* CaIn2Bi2 (space group Cmcm): r2SCAN+rVV10 cell volume 578.8 Å³, number of atoms in the cell 20
* PbLa3O2 (space group I4/mmm): r2SCAN cell volume 287.3 Å³, number of formula units Z 2
* LiCa2NTe (space group C2/m): PBEsol (remark: doubtful: it relaxed to a cell whose proportions differ from the given one's by over 8%) cell volume (10 atoms) 197.5 Å³, volume per atom 19.75 Å³
* GeSi2N4 (space group R3m): rev-vdW-DF2 cell volume (hexagonal axes) 380.0 Å³, number of formula units Z 6
* SrRu2O6 (space group P-31m): PBEsol cell volume 120.8 Å³, number of atoms in the cell 9
* BaBiS2F (space group P4/nmm): PBE+D3 cell volume (10 atoms) 249.5 Å³, volume per atom 24.95 Å³
* Ba3CaAl8O16 (space group P-31m): r2SCAN cell volume 380.8 Å³, number of atoms in the cell 28, volume per atom 13.60 Å³
* MnInO(AsO4) (space group P-1): r2SCAN+U+rVV10 cell volume (32 atoms) 402.2 Å³
* Ti3Ir2NiZnAl2 (space group Amm2): PBEsol cell volume (Z = 2) 258.3 Å³, volume per atom 14.35 Å³
* Cs2MgAsI (space group Cc): PET-OMAD-S (machine-learned potential) cell volume 838.9 Å³, number of atoms in the cell 20
* A15 V3Pt: PBE cell volume (Z = 2) 111.3 Å³
* Cd3Be3S2Se4 (space group P3m1): HSE06 cell volume 259.4 Å³, number of formula units Z 1
* TaSTe (space group F-43m): r2SCAN cell volume 1192 Å³, number of atoms in the cell 48
* Sc2InN (space group P6_3/mmc): r2SCAN cell volume 137.1 Å³, number of formula units Z 2
* NaTl2Sn (space group P4/mmm): r2SCAN cell volume (4 atoms) 109.0 Å³
* Nb4TcSb (space group P3m1): PBEsol cell volume (Z = 1) 103.8 Å³
* Ba2CoSi2O7 (space group C2/c): r2SCAN+U cell volume (Z = 4) 718.6 Å³, volume per atom 14.97 Å³
* Li6OSI2 (space group Fm-3m): PBEsol cell volume (40 atoms) 667.1 Å³
* Li2SnSiS4 (space group I-42m): HSE06 cell volume 316.2 Å³, number of formula units Z 2
* ScAl2Ru3 (space group P-3m1): PET-MAD-S 1.6 (machine-learned potential) cell volume (6 atoms) 86.02 Å³, volume per atom 14.34 Å³
* NbN (space group Cm): PET-OMat-S (machine-learned potential) cell volume 97.48 Å³, number of formula units Z 4
* Sr3In (space group P6_3/m): r2SCAN cell volume (Z = 2) 345.3 Å³, volume per atom 43.16 Å³
* WMoSi4 (space group C2/m): SevenNet-0 (machine-learned potential) cell volume 164.1 Å³, number of formula units Z 2, volume per atom 13.68 Å³
* ZrMn2Ga2 (space group I4/mmm): r2SCAN cell volume 169.6 Å³, number of atoms in the cell 10, volume per atom 16.96 Å³